Simulation summary

1. HfTe [I4_1md, No. 109]: rev-vdW-DF2 cell volume (8 atoms) 186.4 Å³
2. chalcopyrite CuBSe2 [I-42d, No. 122]: DFT (r2SCAN) unit cell volume (Z = 4) 270.4 Å³